1. Ga14O20S [P-1]: r2SCAN bandgap calculated with spin–orbit coupling (SOC) 2.57 eV
2. O13P3Sn3 [P2_1/m]: r2SCAN bandgap calculated with spin–orbit coupling (SOC) 0.00 eV
3. Sc2Te [Pnma]: r2SCAN bandgap calculated with spin–orbit coupling (SOC) 0.00 eV
4. La3Sn3Y2 [P6_3/mcm]: r2SCAN bandgap calculated with spin–orbit coupling (SOC) 0.00 eV
5. YScSi2O7 [C2/m], random alloy: HSE06 bandgap calculated with spin–orbit coupling (SOC) 6.42 eV, calculated direct gap Eg^dir 6.64 eV, calculated band gap bowing parameter 1.15 eV
6. InLi4O8Rh3 [R-3m]: HSE06 bandgap calculated with spin–orbit coupling (SOC) 3.28 eV
7. ordered V3Sn0.75Ge0.25 [Pmmm]: r2SCAN bandgap calculated with spin–orbit coupling (SOC) 0.00 eV
8. Al0.125Sc1.875Te3 [Fddd], substitutionally disordered alloy: HSE06 bandgap calculated with spin–orbit coupling (SOC) 0.38 eV, calculated band gap bowing parameter -1.12 eV
9. Bi4NiPt [P2/m]: r2SCAN+rVV10 bandgap calculated with spin–orbit coupling (SOC) 0.00 eV
10. As4Hf3Pd4 [Pm]: HSE06 bandgap calculated with spin–orbit coupling (SOC) 0.00 eV
11. Ba4SrHf5O15 [R-3m]: HSE06 bandgap calculated with spin–orbit coupling (SOC) 5.13 eV
12. AuNiV2 [P4/mmm]: r2SCAN bandgap calculated with spin–orbit coupling (SOC) 0.00 eV
13. Co2Pt5Rh5 [C2/m]: r2SCAN bandgap calculated with spin–orbit coupling (SOC) 0.00 eV
14. Hf2Mn12P7 [P-6]: r2SCAN bandgap calculated with spin–orbit coupling (SOC) 0.00 eV
15. Cu3Ag2Au4 [C2/m]: r2SCAN bandgap calculated with spin–orbit coupling (SOC) 0.00 eV
16. Cu6Ga5Hf3 [Immm]: r2SCAN bandgap calculated with spin–orbit coupling (SOC) 0.00 eV
17. As2La4Sn [I-42d]: r2SCAN+rVV10 bandgap calculated with spin–orbit coupling (SOC) 0.00 eV
18. Cr4Ir4Rh5 [I4/m]: r2SCAN bandgap calculated with spin–orbit coupling (SOC) 0.00 eV
19. Cd12S16SnZn3 [I-43m]: r2SCANh bandgap calculated with spin–orbit coupling (SOC) 1.58 eV, ρ 4.61 g/cm3, decomposition energy ΔEd (compound minus competing phases) 43 meV per atom
20. FeSbSe [Pmn21]: r2SCAN bandgap calculated with spin–orbit coupling (SOC) 0.00 eV
21. HfPRh [Pnma]: HSE06 bandgap calculated with spin–orbit coupling (SOC) 0.00 eV
22. AlCa10NbO50Si10Ti8 [P-1]: HSE06 bandgap calculated with spin–orbit coupling (SOC) 4.59 eV
23. GaIr2W [P4/mmm]: r2SCAN bandgap calculated with spin–orbit coupling (SOC) 0.00 eV
24. Ba4Bi2GaInO12 [R-3]: HSE06 bandgap calculated with spin–orbit coupling (SOC) 0.96 eV